Calculated properties

formula & space group & theory & surface energy for the energetically favored orientation and termination [J/m^2] & work function ϕ of the energetically favoured termination of the easiest-to-form crystal face [eV] \\
\hline
CuPtTe4 & P2/m & r2SCAN+rVV10 & 0.33 & 4.81 \\